Simulation summary

crystal  method  remark  φBp [eV]
HfSr/amorphous Al2O3 interface  r2SCAN with HSE06 band edges  a learned potential made the glass; doubtful  5.097